Formula  Symmetry  Theory  Result
TiBrCl$_2$  Amm2, #38  r2SCAN+U+rVV10 shifted to the HSE06 gap  static refractive index n(0) 1.99; ion-clamped dielectric constant 3.97; real part of the complex refractive index at 589 nm 2.08; birefringence Δn at long wavelengths 0.203; birefringence Δn at 589 nm 0.250; absorption threshold for vertical transitions at α = 1 μm⁻¹ 3.71 eV
C$_{11}$H$_{10}$Cl$_2$N$_4$OZn  Fdd2, #43  r2SCAN+rVV10 shifted to the HSE06 gap  static refractive index n(0) 1.72; ion-clamped dielectric constant 2.96; real part of the complex refractive index at 589 nm 1.76; birefringence Δn at long wavelengths 0.036; birefringence Δn at 589 nm 0.052; ν$_d$ 24
RaLa$_2$F$_8$  C2/m, #12  r2SCAN shifted to the HSE06 gap  static refractive index n(0) 1.56; ion-clamped dielectric constant 2.44; real part of the complex refractive index at 589 nm 1.57; birefringence Δn at long wavelengths 0.021; birefringence Δn at 589 nm 0.022; ν$_d$ 92
K$_6$HF$_5$  C2/m, #12  r2SCAN shifted to the HSE06 gap  static refractive index n(0) 1.43; ion-clamped dielectric constant 2.06; real part of the complex refractive index at 589 nm 1.44; birefringence Δn at long wavelengths 0.000; birefringence Δn at 589 nm 0.000; ν$_d$ 55
K3Nd2ErO6  C2/m  r2SCAN shifted to the HSE06 gap  static refractive index n(0) 1.83; ion-clamped dielectric constant 3.34; real part of the complex refractive index at 589 nm 1.86; birefringence Δn at long wavelengths 0.085; birefringence Δn at 589 nm 0.092; ν$_d$ 38
Bi$_3$Ga$_5$O$_{12}$  Ia$\bar{3}$d, #230  r2SCAN shifted to the HSE06 gap  static refractive index n(0) 2.18; ion-clamped dielectric constant 4.75; real part of the complex refractive index at 589 nm 2.25; ν$_d$ 25; absorption threshold for vertical transitions at α = 1 μm⁻¹ 4.56 eV; theoretical offset of the absorption onset above the band gap 0.15 eV
PdP2  C2/c  r2SCAN shifted to the HSE06 gap  static refractive index n(0) 4.03; ion-clamped dielectric constant 16.2; real part of the complex refractive index at 589 nm 4.24; birefringence Δn at long wavelengths 0.227; birefringence Δn at 589 nm 1.406; absorption threshold for vertical transitions at α = 1 μm⁻¹ 1.39 eV
K$_3$Sm$_3$NpS$_8$  R$\bar{3}$m, #166  r2SCAN+rVV10 shifted to the HSE06 gap  static refractive index n(0) 2.09; ion-clamped dielectric constant 4.38; real part of the complex refractive index at 589 nm 2.17; birefringence Δn at long wavelengths 0.150; birefringence Δn at 589 nm 0.182; ν$_d$ 18
La3AlVSe7  P63  r2SCAN+rVV10 shifted to the HSE06 gap  static refractive index n(0) 2.59; ion-clamped dielectric constant 6.73; real part of the complex refractive index at 589 nm 2.77; birefringence Δn at long wavelengths 0.003; birefringence Δn at 589 nm 0.010; absorption threshold for vertical transitions at α = 1 μm⁻¹ 2.88 eV
K2Cd3F8  C2/m  r2SCAN shifted to the HSE06 gap  static refractive index n(0) 1.44; ion-clamped dielectric constant 2.06; real part of the complex refractive index at 589 nm 1.45; birefringence Δn at long wavelengths 0.018; birefringence Δn at 589 nm 0.019; ν$_d$ 71
SbS$_2$  C2/m, #12  r2SCAN+rVV10 shifted to the HSE06 gap  static refractive index n(0) 3.43; ion-clamped dielectric constant 11.7; real part of the complex refractive index at 589 nm 3.98; birefringence Δn at long wavelengths 0.581; birefringence Δn at 589 nm 0.897; absorption threshold for vertical transitions at α = 1 μm⁻¹ 1.40 eV
bismuth manganite  C2/c, #15  r2SCAN+U shifted to the HSE06 gap  static refractive index n(0) 2.67; ion-clamped dielectric constant 7.14; real part of the complex refractive index at 589 nm 2.98; birefringence Δn at long wavelengths 0.099; birefringence Δn at 589 nm 0.288; absorption threshold for vertical transitions at α = 1 μm⁻¹ 1.71 eV
K$_6$MgBr$_8$  Fm$\bar{3}$m, #225  r2SCAN+rVV10 shifted to the HSE06 gap  static refractive index n(0) 1.61; ion-clamped dielectric constant 2.59; real part of the complex refractive index at 589 nm 1.63; ν$_d$ 38; absorption threshold for vertical transitions at α = 1 μm⁻¹ 5.47 eV; theoretical offset of the absorption onset above the band gap 0.01 eV
K$_2$MgSn$_2$S$_6$  C2/m, #12  r2SCAN+rVV10 shifted to the HSE06 gap  static refractive index n(0) 2.25; ion-clamped dielectric constant 5.05; real part of the complex refractive index at 589 nm 2.36; birefringence Δn at long wavelengths 0.129; birefringence Δn at 589 nm 0.170; ν$_d$ 14
RbLiPu$_2$Se$_4$  Cmcm, #63  r2SCAN+rVV10 shifted to the HSE06 gap  static refractive index n(0) 2.44; ion-clamped dielectric constant 5.97; real part of the complex refractive index at 589 nm 2.51; birefringence Δn at long wavelengths 0.142; birefringence Δn at 589 nm 0.155; absorption threshold for vertical transitions at α = 1 μm⁻¹ 1.74 eV
KPbBrF$_2$  Cmcm, #63  r2SCAN shifted to the HSE06 gap+SOC  static refractive index n(0) 1.83; ion-clamped dielectric constant 3.35; real part of the complex refractive index at 589 nm 1.88; birefringence Δn at long wavelengths 0.036; birefringence Δn at 589 nm 0.044; ν$_d$ 23
C12H10Br3N3O2  P-1  r2SCAN+rVV10 shifted to the HSE06 gap  static refractive index n(0) 1.99; ion-clamped dielectric constant 3.97; real part of the complex refractive index at 589 nm 2.07; birefringence Δn at long wavelengths 0.647; birefringence Δn at 589 nm 0.845; absorption threshold for vertical transitions at α = 1 μm⁻¹ 2.02 eV
CsNpSeS  P$\bar{3}$m1, #164  r2SCAN+rVV10 shifted to the HSE06 gap  static refractive index n(0) 2.51; ion-clamped dielectric constant 6.30; real part of the complex refractive index at 589 nm 2.65; birefringence Δn at long wavelengths 0.450; birefringence Δn at 589 nm 0.468; absorption threshold for vertical transitions at α = 1 μm⁻¹ 1.43 eV
Ca5CrN5  Pbcm  r2SCAN shifted to the HSE06 gap  static refractive index n(0) 2.54; ion-clamped dielectric constant 6.47; real part of the complex refractive index at 589 nm 1.98; birefringence Δn at long wavelengths 0.061; birefringence Δn at 589 nm 0.401; absorption threshold for vertical transitions at α = 1 μm⁻¹ 1.77 eV
Bi$_4$Cu$_4$S$_9$  Pnma, #62  r2SCAN shifted to the HSE06 gap  static refractive index n(0) 3.42; ion-clamped dielectric constant 11.7; real part of the complex refractive index at 589 nm 4.52; birefringence Δn at long wavelengths 0.218; birefringence Δn at 589 nm 0.324; absorption threshold for vertical transitions at α = 1 μm⁻¹ 1.77 eV
RbK₂Ni₂F₇  No. 139  r2SCAN+U shifted to the HSE06 gap  static refractive index n(0) 1.50; ion-clamped dielectric constant 2.24; real part of the complex refractive index at 589 nm 1.51; birefringence Δn at long wavelengths 0.001; birefringence Δn at 589 nm 0.001; ν$_d$ 74
Na$_2$ThSnSe$_4$  P2/m, #10  r2SCAN+rVV10 shifted to the HSE06 gap  static refractive index n(0) 2.71; ion-clamped dielectric constant 7.32; real part of the complex refractive index at 589 nm 3.06; birefringence Δn at long wavelengths 0.342; birefringence Δn at 589 nm 0.553; absorption threshold for vertical transitions at α = 1 μm⁻¹ 2.42 eV
Li$_7$Ca$_2$CuN$_4$  Imm2, #44  r2SCAN shifted to the HSE06 gap  static refractive index n(0) 2.35; ion-clamped dielectric constant 5.54; real part of the complex refractive index at 589 nm 2.56; birefringence Δn at long wavelengths 0.301; birefringence Δn at 589 nm 0.298; absorption threshold for vertical transitions at α = 1 μm⁻¹ 1.64 eV
BaAu2SnS4  I222  r2SCAN+rVV10 shifted to the HSE06 gap  static refractive index n(0) 2.55; ion-clamped dielectric constant 6.49; real part of the complex refractive index at 589 nm 2.78; birefringence Δn at long wavelengths 0.183; birefringence Δn at 589 nm 0.205; absorption threshold for vertical transitions at α = 1 μm⁻¹ 2.67 eV
AgTeF$_5$  C2/c, #15  r2SCAN shifted to the HSE06 gap  static refractive index n(0) 1.82; ion-clamped dielectric constant 3.31; real part of the complex refractive index at 589 nm 2.01; birefringence Δn at long wavelengths 0.286; birefringence Δn at 589 nm 0.649; absorption threshold for vertical transitions at α = 1 μm⁻¹ 2.41 eV
Rb2MoS4  Pnma  r2SCAN+rVV10 shifted to the HSE06 gap  static refractive index n(0) 2.31; ion-clamped dielectric constant 5.35; real part of the complex refractive index at 589 nm 2.64; birefringence Δn at long wavelengths 0.038; birefringence Δn at 589 nm 0.103; absorption threshold for vertical transitions at α = 1 μm⁻¹ 2.45 eV
AlGeTe$_3$  P$\bar{3}$1m, #162  r2SCAN+rVV10 shifted to the HSE06 gap  static refractive index n(0) 3.29; ion-clamped dielectric constant 10.8; real part of the complex refractive index at 589 nm 4.23; birefringence Δn at long wavelengths 0.645; birefringence Δn at 589 nm 1.169; absorption threshold for vertical transitions at α = 1 μm⁻¹ 1.88 eV
Y$_3$TeI$_7$  P3m1, #156  r2SCAN+rVV10 shifted to the HSE06 gap  static refractive index n(0) 2.19; ion-clamped dielectric constant 4.81; real part of the complex refractive index at 589 nm 2.33; birefringence Δn at long wavelengths 0.057; birefringence Δn at 589 nm 0.082; ν$_d$ 11
Zn$_3$Fe$_3$(AsO$_4$)$_4$  P2$_1$/c, #14  r2SCAN+U shifted to the HSE06 gap  static refractive index n(0) 1.84; ion-clamped dielectric constant 3.39; real part of the complex refractive index at 589 nm 1.88; birefringence Δn at long wavelengths 0.033; birefringence Δn at 589 nm 0.036; absorption threshold for vertical transitions at α = 1 μm⁻¹ 3.90 eV
Li$_2$CuPa$_2$S$_6$  C2/m, #12  r2SCAN shifted to the HSE06 gap  static refractive index n(0) 2.69; ion-clamped dielectric constant 7.22; real part of the complex refractive index at 589 nm 2.85; birefringence Δn at long wavelengths 0.611; birefringence Δn at 589 nm 0.746; absorption threshold for vertical transitions at α = 1 μm⁻¹ 1.32 eV
FeClF  P42/mmc  r2SCAN+U shifted to the HSE06 gap  static refractive index n(0) 1.76; ion-clamped dielectric constant 3.11; real part of the complex refractive index at 589 nm 1.79; birefringence Δn at long wavelengths 0.024; birefringence Δn at 589 nm 0.025; ν$_d$ 39
KHgPS4  P21/m  r2SCAN+rVV10 shifted to the HSE06 gap  static refractive index n(0) 2.27; ion-clamped dielectric constant 5.13; real part of the complex refractive index at 589 nm 2.40; birefringence Δn at long wavelengths 0.206; birefringence Δn at 589 nm 0.247; absorption threshold for vertical transitions at α = 1 μm⁻¹ 2.52 eV